Computed values

## intermetallic Ba$_2$Sr$_3$Ca$_9$ in Immm, orthorhombic
r2SCAN results
cohesive energy: 1.91 eV/atom
density: 2.10 g/cm³